When CGa₃P₃Si (space group Pm, monoclinic) is calculated with PET-OMat-S (machine-learned potential), the volume of the unit cell (8 atoms) is 141.6 Å³. When Hf₃Te₂ (space group I4/mmm, tetragonal) is calculated with HSE06+D3(BJ), the volume of the unit cell (10 atoms) is 228.7 Å³. When Li3In (space group Fm-3m) is calculated with PBE, the volume of the unit cell (16 atoms) is 293.5 Å³. We ran PET-OMAD-S (machine-learned potential) on SnCdS2 (space group P4/mmm) and found that its volume of the unit cell is 86.06 Å³ and its number of atoms in the cell is 4. When Ga2PSb (space group P3m1) is calculated with r2SCAN+D4, the volume of the unit cell is 96.35 Å³, the number of formula units Z is 1 and the volume per atom is 24.09 Å³. We ran r2SCAN+rVV10 on NbRb₂Se₄Ti (space group P3m1, trigonal) and found that its volume of the unit cell (8 atoms) is 193.7 Å³. When Cr₃O₅Rb (space group P2₁/m, monoclinic) is calculated with r2SCAN, the volume of the unit cell (18 atoms) is 210.4 Å³ and the volume per atom is 11.69 Å³. We ran PET-OMat-S+D3(BJ) (machine-learned potential) on La₂S₂Se (space group R3̄m, rhombohedral) and found that its volume of the unit cell (hexagonal axes) is 443.1 Å³, its number of atoms in the cell is 15 and its volume per atom is 29.54 Å³. We ran PBEsol on CsIrS2 (space group P63/mmc) and found that its volume of the unit cell is 172.1 Å³ and its number of formula units Z is 2. We ran r2SCAN on LaN₂Th (space group P4/mmm, tetragonal) and found that its volume of the unit cell is 71.24 Å³ and its number of formula units Z is 1. We ran r2SCAN on Pd₇Ta (space group I4/mmm, tetragonal) and found that its volume of the unit cell is 242.6 Å³, its number of atoms in the cell is 16 and its volume per atom is 15.16 Å³. When Cl₂LiPZn₂ (space group I4̄m2, tetragonal) is calculated with HSE06, the volume of the unit cell is 260.8 Å³ and the number of atoms in the cell is 12. When kesterite-type Ag₂GeS₄Zn is calculated with vdW-DF2, the volume of the unit cell (16 atoms) is 394.5 Å³. We ran r2SCAN on GaInO₃ (space group R3̄, rhombohedral) and found that its volume of the unit cell (hexagonal axes) is 333.8 Å³ and its number of formula units Z is 6. We ran HSE06 on InGa2P2Sb (space group Cm) and found that its volume of the unit cell is 296.3 Å³ and its number of formula units Z is 2. We ran PBEsol+D3(BJ) on BaCa2Bi2 (space group P-3m1) and found that its volume of the unit cell (5 atoms) is 186.7 Å³.